First-principles data

Q: What does r2SCAN+rVV10 give for K6PdTe2 [P-62m]?
A: The conventional cell volume (9 atoms) is 339.6 Å³.

Task: estimate the PET-OMat-S (machine-learned potential) result for Ta2MoCrN4 [P-6m2].
Answer: conventional cell volume 80.26 Å³, number of formula units Z 1 and volume per atom 10.03 Å³

Q: What does PBE give for tetragonal Li2SrGa2 [I4/mmm, tetragonal]?
A: The conventional cell volume (Z = 2) is 226.9 Å³.

Task: estimate the PBEsol result for monoclinic HfCr3C2N2 [C2/m, monoclinic].
Answer: conventional cell volume (Z = 2) 145.1 Å³ and volume per atom 9.070 Å³